First-principles data

We ran r2SCAN+rVV10 on Si0.75Y0.25OxNy glass (N/(N+O) = 0.4) (remark: a learned potential made the glass) and found that its mass density ρm is 3.39 g/cc.
When C12H24N2S2 (P-1) is calculated with PBEsol+D3(BJ) (remark: doubtful: it includes the strain energy of another functional's geometry), the enthalpy of formation is -0.18 eV/atom.
We ran r2SCAN on Rb2VCl4Br2 (#139) and found that its lattice parameter along the a axis is 7.156 angstrom, its unit-cell edge length c is 10.17 angstrom, its crystallographic density Dx is 3.338 g/cc, its nearest-neighbor distance averaged over all atoms is 2.635 angstrom and its minimum nearest-neighbour distance is 2.309 angstrom.
When LaCrS3 (#62) (at T = 600 K) is calculated with r2SCAN, the median heat-carrier MFP is 16 nm, the κ-weighted median phonon speed is 2.8 km/s and the median phonon lifetime (heat-carrying modes) is 4.9 ps.
When Cu2Co8In5Ga (#139) is calculated with PBEsol, the average volume per atom is 13.3 Å³ per atom.
We ran r2SCAN+U on NaCuCoO4 (#10) and found that its σ_abs/V for a small spherical nanoparticle in water at λ = 400–700 nm is 20 μm²/μm³ and its σ_abs/V for a small spherical nanoparticle in water at λ = 700–1350 nm is 6.0 μm²/μm³.
We ran r2SCAN on Sr2P2TeO9 (#2) and found that its vibrational free energy F_vib at T = 50 K is 80 meV per atom, its vibrational free energy F_vib at T = 100 K is 78 meV per atom, its vibrational free energy F_vib at T = 200 K is 68 meV per atom, its vibrational free energy F_vib at T = 298 K is 50 meV per atom, its vibrational free energy F_vib at T = 600 K is -36 meV per atom and its vibrational free energy F_vib at T = 1000 K is -203 meV per atom.
When ordered Ga0.5Al0.5P (#115) is calculated with B3LYP (remark: without LO-TO splitting), the maximum zone-center phonon frequency (no LO-TO splitting) is 427 cm⁻¹.
When ordered Rb0.5Li0.5Cl (#129) (under uniaxial strain of +2.4% in the [001] direction, other dimensions fixed) is calculated with PBEsol, the elastic strain energy is 1.431 meV per atom and the uniaxial stress σ (positive in tension) is 0.834 GPa.
We ran r2SCAN on NbW8 (#139) and found that its L* is 79, its a* is 1, its CIELAB b* is 4 and its CIELAB chroma is 4.
When RhNiCu2 (#225) is calculated with r2SCAN+SOC, the theoretical electronic band gap is 0.00 eV.
We ran LDA on HfZrPtS3Se3 (Cm) (remark: doubtful: it includes the strain energy of another functional's geometry) and found that its enthalpy of formation is -1.11 eV/atom.